We ran r²SCAN + SOC on TiFeSi [P-62m, No. 189] and found that its orbital moments (spins along c, Ti) is 0.000 μB. We ran r²SCAN + SOC on CrI<sub>3</sub> [R-3, No. 148] and found that its orbital moments (spins along c, Cr) is 0.057 μB and its orbital moments (spins along a, Cr) is 0.054 μB. When V<sub>2</sub>Co<sub>9</sub>Ga [P4/mmm, No. 123] is calculated with r²SCAN + SOC, the orbital moments (spins along c, V) is -0.014 μB and the orbital moments (spins along a, V) is -0.014 μB. We ran r²SCAN + SOC on Zr<sub>3</sub>Fe<sub>2</sub>Zn<sub>3</sub> [P-62m, No. 189] and found that its orbital moments (spins along a, Fe) is 0.045 μB. We ran r²SCAN + SOC on HfNi15 [P4/mmm] and found that its orbital moments (spins along c, Hf) is -0.002 μB and its orbital moments (spins along a, Hf) is -0.004 μB. When CoRh2Se2 [Ibam] is calculated with r²SCAN + SOC, the orbital moments (spins along c, Co) is 0.053 μB and the orbital moments (spins along c, Rh) is 0.005 μB. We ran r²SCAN + SOC on VMnRuGa [P4mm, No. 99] and found that its orbital moments (spins along c, V) is 0.008 μB and its orbital moments (spins along a, V) is -0.013 μB. We ran r²SCAN + SOC on La2FePdO6 [C2/m] and found that its orbital moments (spins along [−0.05 0 1], Fe) is 0.009 μB, its orbital moments (spins along [−0.05 0 1], Pd) is 0.065 μB, its orbital moments (spins along [0.92 0.15 1], Fe) is 0.018 μB and its orbital moments (spins along [0.92 0.15 1], Pd) is -0.016 μB. When YFeNi<sub>2</sub> [R-3m, No. 166] is calculated with r²SCAN + SOC, the orbital moments (spins along c, Ni) is 0.029 μB and the orbital moments (spins along a, Ni) is 0.034 μB. We ran r²SCAN + SOC on VMnAl [P4/nmm, No. 129] and found that its orbital moments (spins along c, V) is -0.024 μB and its orbital moments (spins along a, V) is -0.020 μB. We ran r²SCAN + SOC on Y<sub>12</sub>MgCo<sub>6</sub> [Im-3, No. 204] and found that its orbital moments (spins along a, Y) is -0.004 μB and its orbital moments (spins along a, Co) is 0.046 μB. When NbCo<sub>4</sub>Ga [F-43m, No. 216] is calculated with r²SCAN + SOC, the orbital moments (spins along a, Nb) is -0.015 μB and the orbital moments (spins along a, Co) is 0.074 μB.